- B1 Cu1 F6 [C2/m], start: r²SCAN: DFT (r2SCAN) r2SCAN mean-field band gap underlying one-shot GW 1.22 eV
- Ba2V3MoO4F17 [P1], start: r²SCAN: derived from DFT (r2SCAN) r2SCAN mean-field band gap underlying one-shot GW 3.75 eV